Computed values

Calculations on Ba2PI (R-3m) with r2SCAN+rVV10 yield a volume of 40 Å³ per atom. With DFT-r2SCAN, we obtain for cubic perovskite RbHgF3 a density of 6.09 g/cm³ and a cohesive energy of 2.93 eV/atom. Calculations on Be3PoBr4 (P1) with r2SCAN+rVV10 yield a volume of 25 Å³ per atom. With a learned potential, which relaxed it where DFT didn't, we obtain for Gd6PdZn3 (Immm) a volume, as a learned potential alone relaxes it of 25.04 Å³ per atom, a formation energy, as a learned potential alone relaxes it of -0.338 eV per atom and an energy above rivals, as a learned potential alone relaxes it of 45 meV per atom. Calculations on LuNbN2 (P63/mmc) with HSE06, on the structure from r2SCAN, of the electrons alone yield a refractive index in HSE06 of 4.006 and a birefringence in HSE06 of 0.773. With r2SCAN+U, we obtain for NbMoF6 (P4/mmm) a largest atomic moment of 1.72 μB, a magnetisation of 0.08 T, a size of the spin polarisation at Fermi level of 100 % and a lead of parallel spins over the best other order of -67 meV per magnetic atom. Calculations on PbZn2S3 (Pmn21) with r2SCAN+rVV10 yield a formation energy of -0.8 eV per atom. Calculations on Cs6V2Br5F7 (Amm2) with r2SCAN+U (remark: the magnetic order is undecided) yield a largest atomic moment of 1.51 μB, a magnetisation of 0.08 T and a lead of parallel spins over the best other order of 0.0 meV per magnetic atom. With DFT-r2SCAN, we obtain for Pt5Bi8I3 (C2/m) a mean screening shift of Pt 4f7/2 of 0.73 eV. With r2SCAN with spin-orbit coupling, we obtain for Na2HgI4 (P-4m2) a share of the conduction edge's spins on one axis in r2SCAN of 50 %, a spin splitting at the conduction edge in r2SCAN of 16 meV, a share of the valence edge's spins on one axis in r2SCAN of 50 % and a spin splitting at the valence edge in r2SCAN of 4 meV. With PET-OMAD-S (machine-learned potential), we obtain for Sr3Ga3SiGe2H3 (R3) a bulk modulus of 50 GPa. Calculations on Rb2AlBiH2 (Imm2) with DFT-r2SCAN yield a formation energy of -0.4 eV per atom. With DFT-r2SCAN, we obtain for CaC2-I (I4/mmm) (-3% uniaxial strain along [110]) a computed band gap of 1.5 eV. Calculations on NaReO4 (I41/a) with DFT-r2SCAN yield a computed smallest direct gap of 3.854 eV. Calculations on Cs2NiAs2 (Pmma) with DFT-r2SCAN yield a formation energy of -0.5 eV per atom. With DFT-r2SCAN, we obtain for Cs3NiCoO5 (P3m1) a volume of 24 Å³ per atom.